MgCN2 (R-3m) by derived from the RPA on the volume (on r2SCAN's orbitals) → ρ_RPA 2.46 g/cm³
low-pressure magnesium boron nitride by derived from the RPA on the volume (on r2SCAN's orbitals) → ρ_RPA 2.41 g/cm³ [measured: density 2.4 g/cm³ (hexagonal, Mg3BN3(I), low-pressure phase, calculated from lattice parameters)]